Computed values

CsK2Sb in Fm-3m, holes; r2SCAN + spin-orbit coupling; thermopower at 600 K for a doping level of 1e+18 cm⁻³: 733 uV/K; thermopower at 600 K for a doping level of 1e+19 cm⁻³: 535 uV/K; thermopower at 600 K for a doping level of 1e+20 cm⁻³: 337 uV/K; thermopower at 600 K for a doping level of 1e+21 cm⁻³: 144 uV/K
SrB12H12 in P31c; DFT (r2SCAN); ΔE_hull: 0.0 meV per atom; cohesion energy: 4.55 eV per atom; density ρ: 1.55 g cm⁻³
Chevrel phase ErMo6S8; DFT (r2SCAN); bulk resistivity times mean free path along the axis where the product is largest: 100 ×10⁻¹⁶ Ω m²
C26H24Br2CuN4O8 in P-1; r2SCAN+rVV10; average partial charge on nitrogen by Bader partitioning: -1.33 e; average partial charge on hydrogen by Bader partitioning: 0.26 e; average partial charge on copper by Bader partitioning: 1.22 e; average partial charge on carbon by Bader partitioning: 0.32 e; average partial charge on oxygen by Bader partitioning: -1.25 e; average partial charge on bromine by Bader partitioning: -0.10 e